Computed values

Task: estimate the r2SCAN+rVV10 result for C12H8MnN4S2 (space group C2/c).
Answer: pressure derivative of the band gap -26.0 meV/GPa, calculated ∂Eg/∂(ln V) 0.31 eV, calculated hydrostatic deformation potential of the lowest direct gap (dE/d ln V) 0.23 eV, d ln M/d ln V 0.00 and modulus of hydrostatic compression 11.8 GPa

Q: What does r²SCAN give for Ag2MnGeS4 (space group I-4)?
A: The pressure derivative of the band gap is 25.6 meV/GPa, the calculated ∂Eg/∂(ln V) is -1.57 eV, the calculated hydrostatic deformation potential of the lowest direct gap (dE/d ln V) is -1.56 eV, the d ln M/d ln V is 0.08 and the modulus of hydrostatic compression is 61.6 GPa.

Task: estimate the r²SCAN result for Nd2(HPO3)3·H2O (space group P21/c) (remark: 4f levels left out).
Answer: pressure derivative of the band gap 25.2 meV/GPa, calculated ∂Eg/∂(ln V) -1.34 eV, calculated hydrostatic deformation potential of the lowest direct gap (dE/d ln V) -1.31 eV and modulus of hydrostatic compression 53.4 GPa

Q: What does r²SCAN give for BaIn2F8 (space group C2/m)?
A: The pressure derivative of the band gap is 61.0 meV/GPa, the calculated ∂Eg/∂(ln V) is -6.34 eV, the calculated hydrostatic deformation potential of the lowest direct gap (dE/d ln V) is -6.50 eV and the modulus of hydrostatic compression is 104 GPa.